Simulation summary

When Fe5Pt4Ni4 (I4/m) is calculated with EAM (force field), the volume of the conventional unit cell is 308.6 Å³ and the number of formula units Z is 2.
We ran r2SCAN on CuIr2Sc3 (Cmmm) and found that its unit cell volume is 200.4 Å³, its number of formula units Z is 2 and its volume per atom is 16.70 Å³.
We ran PET-OMAD-S (machine-learned potential) on IrTiSi2 (P21/m) and found that its unit cell volume is 111.4 Å³ and its number of atoms in the cell is 8.
When cubic PbCsBr3 (Pm-3m) is calculated with PBEsol, the volume of the unit cell (5 atoms) is 203.1 Å³.
When Cu2PtTa (Pmmn) is calculated with r2SCAN, the unit cell volume is 112.5 Å³ and the number of atoms in the cell is 8.
When In4AgCuAu2Te8 (Amm2) is calculated with PET-OMat-S+D3(BJ) (machine-learned potential), the unit cell volume is 1031 Å³ and the number of atoms in the cell is 32.
When Al2NiCo (P21) is calculated with r2SCAN, the unit cell volume is 95.16 Å³ and the number of formula units Z is 2.
We ran PBEsol on HgNa3 (Fm-3m) and found that its unit cell volume (16 atoms) is 436.5 Å³.
We ran r²SCAN+rVV10 on Sc3Se4 (Cmmm) and found that its unit cell volume (14 atoms) is 314.0 Å³.
When VRu3Ta2N6 (P-6m2) is calculated with LAK, the volume of the conventional unit cell (Z = 1) is 130.0 Å³.
We ran PBE on Ti3NbSi4 (Pmmm) and found that its cell volume is 119.8 Å³, its number of atoms in the cell is 8 and its volume per atom is 14.97 Å³.
We ran r²SCAN+U on K2FeSe2O6 (R-3m) and found that its cell volume (hexagonal axes) is 498.6 Å³, its number of formula units Z is 3 and its volume per atom is 15.11 Å³.
When AlSb (F-43m) is calculated with PET-OMat-S (machine-learned potential), the unit cell volume (8 atoms) is 241.8 Å³ and the volume per atom is 30.23 Å³.
When CuTbGeH2 (P63/mmc) is calculated with r2SCAN, the unit cell volume (10 atoms) is 117.9 Å³.
We ran r2SCAN on Nb9Li7O18 (P63/mmc) and found that its volume of the unit cell is 693.6 Å³ and its number of formula units Z is 2.
When AlTiRh2 (I4/mmm) is calculated with r2SCAN, the unit cell volume is 112.2 Å³ and the number of atoms in the cell is 8.
We ran rVV10 on Mo2BC (Cmcm) and found that its cell volume V (Z = 4) is 169.9 Å³.
We ran r2SCAN on WMg3N4 (Pmn21) and found that its unit-cell volume (Z = 2) is 205.0 Å³.
When Ni3Co3Mg2C2 (P-4m2) is calculated with PET-OMat-S (machine-learned potential), the unit cell volume (10 atoms) is 108.7 Å³ and the volume per atom is 10.87 Å³.
We ran MACE-MPA-0 (machine-learned potential) on PtU (R-3m) and found that its cell volume V (hexagonal axes) is 115.3 Å³ and its number of atoms in the cell is 6.
We ran WC on MoTaSi2As2 (P4mm) and found that its cell volume V is 93.40 Å³ and its number of formula units Z is 1.
When Ga2InAlSb2As2 (Pm) is calculated with PET-MAD-S 1.6 (machine-learned potential), the conventional cell volume is 217.8 Å³ and the number of formula units Z is 1.
We ran optB88-vdW on Ca4PBiO (I4mm) and found that its unit cell volume is 341.3 Å³, its number of formula units Z is 2 and its volume per atom is 24.38 Å³.
We ran PBEsol on AuSr2As (Fm-3m) and found that its unit cell volume is 423.3 Å³, its number of atoms in the cell is 16 and its volume per atom is 26.46 Å³.
When Pb3SnSe4 (R3m) is calculated with PBEsol, the unit-cell volume (hexagonal axes, 24 atoms) is 673.6 Å³.
We ran PBE on tetragonal BiOBr and found that its unit-cell volume (6 atoms) is 147.4 Å³.
When Pt2NiCo2 (Amm2) is calculated with EAM (force field), the conventional cell volume (20 atoms) is 248.3 Å³.
We ran r²SCAN+rVV10 on NiC (Cmcm) and found that its unit cell volume is 65.84 Å³ and its number of atoms in the cell is 8.
When Ni5SbTe2 (I4/mmm) is calculated with r²SCAN+rVV10, the unit cell volume (Z = 2) is 270.3 Å³ and the volume per atom is 16.90 Å³.
We ran PET-OMAD-S (machine-learned potential) on In3BSb4 (P-43m) and found that its cell volume V (Z = 1) is 236.6 Å³.
When hexagonal ZrO (P-62m) is calculated with LDA, the unit cell volume is 73.80 Å³ and the number of formula units Z is 3.
When Ti2Sr5N6 (C2/c) is calculated with r²SCAN+rVV10, the unit cell volume (Z = 4) is 949.0 Å³.